Computed values

MgZn3F8 (Cm), (110) surface, ending in F over F and Zn, from the bulk band edges
functional: r2SCAN
surface ionization energy: 8.38 eV

NiCeC2 (Amm2)
functional: r2SCAN
remark: metallic, and in good metals electrons carry most of the heat
bulk over shear modulus: 1.64
longitudinal sound speed: 6.02 km/s
transverse sound speed: 3.49 km/s
mean sound speed: 3.87 km/s
Debye temperature: 488 K
minimum lattice thermal conductivity: 1.3 W/(m K)